At the r2SCAN meta-GGA level, YRu2Ge3 (yttrium ruthenium germanide) (Cmcm) shows a 4d-projected electron count per Y site in the occupied bands of 2.1, an E_F-referenced center of mass of the occupied Y 4d partial DOS of -2.74 eV, a 4d-projected electron count per Ru site in the occupied bands of 7.5, an E_F-referenced center of mass of the occupied Ru 4d partial DOS of -2.56 eV, a 4s-projected electron count per Ge site in the occupied bands of 1.4 and an E_F-referenced center of mass of the occupied Ge 4s partial DOS of -8.76 eV. According to DFT (PBEsol), NaBiHf2O6 (sodium bismuth hafnium oxide) (R3) has a hole eff. mass (directional harmonic avg.) of 2.541 m0, a VRH shear modulus G of 69.57 GPa, a VRH Young's modulus of 175.5 GPa, a second-order elastic constant C11 of 235.5 GPa and a second-order elastic constant C12 of 94.96 GPa. At the r2SCAN+rVV10 level, Li2PbSnBr6 (lithium lead tin bromide) (R3) shows an E_hull of 28 meV per atom, a cohesion energy of 3.10 eV/atom, a theoretical density of 4.77 g/cm³ and a SOC-corrected formation energy of -1.200 eV/atom. At the r2SCAN meta-GGA level, YCo3P2 (yttrium cobalt phosphide) (C2/m) shows a total magnetic moment per atom of 0.0 μB/atom. At the r2SCAN+U level, InVMo2O8 (indium vanadium molybdenum oxide) (P-3m1) shows an avg. spin mag. moment per V (own + induced) of 2 μB. At the r2SCAN + SOC level, hole carriers in PSiZn (C2/m) (remark: The undoped crystal's own electrons and holes change the coefficient by 10 μV/K or more up to 10¹⁹ per cm³ at 300 K, up to 10²⁰ at 600 K and up to 10²⁰ at 900 K, and the second set's often at heavier doping and lower temperature too. Those values, of which some even have their sign reversed, hang on the overlap, and on giving electrons and holes the same relaxation time. r2SCAN can close a real gap. HSE06 gives these bands a gap of 0.37 eV) shows a thermopower at 900 K for a doping level of 1e+18 cm⁻³ of -38 μV K⁻¹, a thermopower at 900 K for a doping level of 1e+19 cm⁻³ of -18 μV K⁻¹, a thermopower at 900 K for a doping level of 1e+20 cm⁻³ of 104 μV K⁻¹ and a thermopower at 900 K for a doping level of 1e+21 cm⁻³ of 73 μV K⁻¹. According to r2SCAN meta-GGA, ZrPd6Pt2 intermetallic (C2/m) has a ⟨V_Bader⟩(Zr) of 11.8 Å^3, a ⟨V_Bader⟩(Pd) of 15.4 Å^3 and a ⟨V_Bader⟩(Pt) of 18.0 Å^3. According to r2SCAN+U, CrO4Sb (Cmmm) has a constant-volume specific heat (Cv, 298 K) of 0.443 J/(g K). According to DFT-LDA, SrIr2Sn2 intermetallic (P4/nmm) has a shear modulus G of 34 GPa and a Young's modulus E of 93 GPa. According to r2SCAN + SOC, hole carriers in NaP2S6Sb (P21) has a maximum PF/τ at 300 K of 5.7 ×10¹⁰ W/(m K² s), a maximum PF/τ at 600 K of 10 ×10¹⁰ W/(m K² s) and a maximum PF/τ at 900 K of 13 ×10¹⁰ W/(m K² s). According to r2SCAN+rVV10 with HSE06 band edges, antisite As on the Ge sublattice in chalcopyrite As2CdGe (optimal growth conditions for forming the defect) has a midgap formation energy of 0.71 eV. At the HSE06 + SOC level, conduction electrons in AgLaS2SeSr (Cmcm) shows a thermopower at 900 K for a doping level of 1e+18 cm⁻³ of -639 μV K⁻¹, a thermopower at 900 K for a doping level of 1e+19 cm⁻³ of -441 μV K⁻¹, a thermopower at 900 K for a doping level of 1e+20 cm⁻³ of -248 μV K⁻¹ and a thermopower at 900 K for a doping level of 1e+21 cm⁻³ of -88 μV K⁻¹. At the r2SCAN+rVV10 level, Al3Sc(111) bonded to TiO2-terminated cubic perovskite-structured SrTiO3(001) (remark: this method failed its lab check) shows an ideal work of separation of 1.43 J/m2, a work of adhesion (limited to the metal's work of cohesion) of 1.43 J/m2 and a contact angle of 93 deg. According to r2SCAN+rVV10, a (10-10)-oriented surface of K3As (potassium arsenide) (P63/mmc) (outermost layer half a layer of K, subsurface K2As, from the bulk band edges) has a CBM depth below vacuum of 1.7 eV. At the r2SCAN+rVV10 level, TlTbSe2 (thallium terbium selenide) (R-3m) (absolute temperature 600 K) shows a κ_lat of 0.75 W/(m K), a κ_lat without phonon-isotope scattering of 0.75 W/(m K), a lattice thermal conductivity of a polycrystal with 100 nm grains of 0.63 W/(m K), a lattice thermal diffusivity α_L of 0.52 mm²/s, a C_V per unit volume of 1.44 MJ/(m³ K) and a heat-capacity-weighted anharmonic linewidth (% of frequency) of 6.7. According to r2SCAN+rVV10, SrLaPt intermetallic (Pmmn) has an imaginary part of the dielectric constant due to interband transitions at 3 eV of 3.5 and an imaginary part of the dielectric constant due to interband transitions at 5 eV of 5.0. According to r2SCAN+rVV10, the cubic Fe4N(110)/tetragonal Ga2AsP(100) [zincblende (110)] interface (remark: this method failed a lab check: work of separation) has an ideal work of separation of 2.14 J/m2. According to r2SCAN meta-GGA, Mg2IrH5 (magnesium iridium hydride) (I4mm) has a formation energy of -0.4 eV/atom. At the DFT-LDA level, Mo6Al7 intermetallic (R-3m) (-1% [0001] uniaxial strain) shows a density of states within about 0.4 eV of the Fermi energy of 0.566 states/eV per atom. According to r2SCAN meta-GGA, CaMnIrP2 (calcium manganese iridium phosphide) (I-4m2) has a Weiss temperature of -396 K. According to r2SCAN+rVV10, C15H11Cl2N3O2S (P-1) has a nearest-neighbour H–N distance of 1.02 Å, a nearest-neighbour C–H distance of 1.08 Å, a nearest-neighbour C–O distance of 1.22 Å, a nearest-neighbour C–N distance of 1.33 Å, a shortest C–C distance of 1.39 Å and a nearest-neighbour C–S distance of 1.68 Å. According to r2SCAN+rVV10, YSc3Sb4 (yttrium scandium antimonide) (Cmmm) has a N(E_F) including spin-orbit coupling of 0.13 per eV per atom. At the r2SCAN meta-GGA level, Si (P21/m) (at a pressure of 4 GPa) shows a lowest optical-branch frequency at the BZ center (negative for an imaginary mode) of 70.12 cm-1, a mean κ_lat (T = 300 K) of 57.10 W/(m K) and a mean κ_lat of the monoisotopic crystal at T = 300 K of 59.03 W/(m K). Experimentally, Si (diamond, Fd-3m) at ambient pressure has a thermal conductivity of 1.5 W/(cm K). At the PET-OMat-S (machine-learned potential) level, Ba2AuAs (barium gold arsenide) (R-3m) shows a VRH shear modulus G of 13.21 GPa, a VRH Young's modulus of 33.10 GPa, an E − E(Fm-3m) of 23.33 meV per atom, a Poisson's ratio from the Hill-averaged bulk and shear moduli of 0.253, a longitudinal wave velocity of the polycrystalline aggregate of 2.630 km s⁻¹ and a transverse elastic wave velocity in the polycrystal of 1.513 km s⁻¹. According to r2SCAN meta-GGA, Pt3Sb (platinum antimonide) (I4/mmm) has a theoretical density of 17.5 g/cm³. According to HSE06 hybrid DFT, W2Rh3Zn intermetallic (P4/mmm) (remark: doubtful: it includes the strain energy of another functional's geometry) has a formation energy of -0.3 eV/atom. At the AFQMC on cohesion (with the RPA's size correction) level, BeMoN2 (beryllium molybdenum nitride) (R3m) shows an AFQMC atomization energy per atom of 5.85 eV/atom and a fraction of the cohesive energy due to electron correlation of 61 %. According to r2SCAN+U, SrMn2F6 (C2/m) has a total magnetic moment per atom of 0.0 μB/atom. According to r2SCAN+rVV10 with HSE06 band edges, a Cd vacancy defect in Cd4ZnSe5 (cadmium zinc selenide) (R3m) (site 3a: 0 0 0.2) has a zero-phonon line for electron capture in charge state -1 of 0.64 eV, a relaxation energy E_rel (electron capture, initial charge -1) of 0.38 eV, a mean phonon energy of the q → q − 1 electron-capture transition with q = -1 of 15 meV, a lower bound on the Huang–Rhys factor S for electron capture in charge state -1 of 24.8 and a classical nonradiative multiphonon (NMP) barrier for electron capture in charge state -1 of 0.05 eV. According to r2SCAN meta-GGA, La2CoPd intermetallic (Amm2) has a largest local spin moment inside an integration sphere of 1.41 μB. According to r2SCAN meta-GGA, MnGa2Al6 (P-62m) has a shear modulus G of 34 GPa and a Young's modulus E of 90 GPa. According to HSE06 hybrid DFT, a native Se interstitial in Zn3BeSe4 (zinc beryllium selenide) (I-42m) has a (2+/1+) level relative to the valence band maximum of 0.14 eV, a (2+/1+) level's depth below the conduction band minimum of 2.84 eV, a (1+/0) level relative to the valence band maximum of 0.42 eV and a (1+/0) level's depth below the conduction band minimum of 2.56 eV.